Simulation summary

With r²SCAN+rVV10, we obtain for ThMoSn2 (Pnma) a magnetic moment of 0.00 μB/formula unit. With r2SCAN, we obtain for trinickel tetrasulfide (Fd-3m) a magnetic moment of 0.25 μB/formula unit. With r2SCAN, we obtain for U2RhC2 (I4/mmm) a magnetic moment of 2.71 μB/formula unit. With r2SCAN, we obtain for Zr2Tl3C (P63/mmc) a magnetic moment of 0.00 μB/formula unit. With r2SCAN, we obtain for WMo4Te4Se6 (Cm) a magnetic moment of 0.00 μB/formula unit. With r2SCAN, we obtain for PuGa3 (P63/mmc) a magnetic moment of 0.00 μB/formula unit. With r²SCAN+rVV10, we obtain for strontium tantalum oxynitride (Cmcm) a magnetic moment of 0.00 μB/formula unit. Calculations on Sc2Fe3Al (P63/mmc) with r2SCAN yield a magnetic moment of 0.00 μB/formula unit.